Computed values

## Sc3AsTe3 (P21/m)
r2SCAN+rVV10 results
C44: 27.7 GPa
C55: 24.6 GPa
C66: 41.1 GPa
C15: 0.4 GPa
C25: 0.0 GPa
C35: 1.0 GPa

## C10H15CaNO9P2 (P-1)
r2SCAN+rVV10 results
C24: 3.3 GPa
C25: 3.4 GPa
C26: 4.4 GPa
C34: -3.5 GPa
C35: 18.2 GPa
C36: -6.6 GPa

## CrRh2Pt8 (C2/m)
r²SCAN results
C11: 378 GPa
C12: 204 GPa
C13: 149 GPa
C22: 348 GPa
C23: 204 GPa
C33: 370 GPa

## Ba3AgAu2 (Cmmm)
r²SCAN results
C44: 12.7 GPa
C55: 12.6 GPa
C66: 14.7 GPa

## SmSnF7 (P21/c)
r²SCAN results
C46: -22.7 GPa

## ordered CaZr0.25Ti0.75GeO5 (P-1)
r²SCAN results
C45: -1.5 GPa
C46: -13.0 GPa
C56: 14.6 GPa

## CoTi2Se4 (C2/m)
r²SCAN results
C44: 62.7 GPa
C55: 50.5 GPa
C66: 40.9 GPa
C15: -7.6 GPa
C25: 10.7 GPa
C35: 7.3 GPa

## U2Mo3Si4 (P21/c)
r²SCAN results
C46: 0.5 GPa

## Ti2PdPt (P4/mmm)
r²SCAN results
C11: 240 GPa
C12: 165 GPa
C13: 145 GPa
C33: 301 GPa
C44: 95.3 GPa
C66: 126 GPa

## ordered CuAlSe1.5S0.5 (C2)
r²SCAN results
C44: 43.9 GPa
C55: 29.2 GPa
C66: 46.3 GPa
C15: -11.1 GPa
C25: 1.5 GPa
C35: 12.3 GPa

## CrVO3 (P1)
r2SCAN+U results
C44: 92.5 GPa
C55: 102 GPa
C66: 111 GPa
C14: 6.5 GPa
C15: -5.5 GPa
C16: -2.2 GPa

## Y2CF (P2/m)
r²SCAN results
C11: 165 GPa
C12: 53.5 GPa
C13: 52.7 GPa
C22: 185 GPa
C23: 55.1 GPa
C33: 188 GPa

## Co2F5 (Cc)
r2SCAN+U results
C11: 57.5 GPa
C12: 45.5 GPa
C13: 40.2 GPa
C22: 138 GPa
C23: 59.5 GPa
C33: 130 GPa

## La2Rh4GaSb3 (P-4m2)
r²SCAN results
C11: 179 GPa
C12: 73.3 GPa
C13: 112 GPa
C33: 182 GPa
C44: 48.1 GPa
C66: 20.2 GPa

## Ti3Ni2Rh2 (C2/m)
r²SCAN results
C44: 93.3 GPa
C55: 68.6 GPa
C66: 80.5 GPa
C15: -13.5 GPa
C25: 14.8 GPa
C35: 18.2 GPa

## La6AgTe5 (C2/m)
r2SCAN+rVV10 results
C11: 92.8 GPa
C12: 32.8 GPa
C13: 49.7 GPa
C22: 92.6 GPa
C23: 49.0 GPa
C33: 76.1 GPa

## AuAlS2 (Ibam)
r2SCAN+rVV10 results
C11: 74.2 GPa
C12: 22.8 GPa
C13: 21.3 GPa
C22: 31.2 GPa
C23: 12.1 GPa
C33: 113 GPa

## Sc2Te5O13 (P-1)
r2SCAN+rVV10 results
C11: 151 GPa
C12: 30.1 GPa
C13: 26.1 GPa
C22: 123 GPa
C23: 18.1 GPa
C33: 89.6 GPa

## CaCr4(PO4)4 (P1)
r2SCAN+U results
C45: -0.4 GPa
C46: -8.6 GPa
C56: 7.1 GPa

## MgNiGa4O8 (R3m)
r2SCAN+U results
C11: 336 GPa
C12: 136 GPa
C13: 117 GPa
C33: 335 GPa
C44: 73.7 GPa
C14: 28.5 GPa

## Nd(NH2SO3)3·2H2O (P-1)
r2SCAN+rVV10 results
C24: -0.8 GPa
C25: 3.8 GPa
C26: -3.8 GPa
C34: -8.1 GPa
C35: 6.0 GPa
C36: -2.9 GPa

## C14H6BiClN2O4 (P-1)
r2SCAN+rVV10 results
C24: 7.6 GPa
C25: 1.1 GPa
C26: -2.3 GPa
C34: 8.2 GPa
C35: 9.9 GPa
C36: 6.6 GPa

## Zn2Sn3O8 (C2/m)
r²SCAN results
remark: elastically unstable
C46: -36.4 GPa

## alpha-Mg2V2O7 (P21/c)
r²SCAN results
C11: 176 GPa
C12: 60.9 GPa
C13: 62.5 GPa
C22: 181 GPa
C23: 73.8 GPa
C33: 178 GPa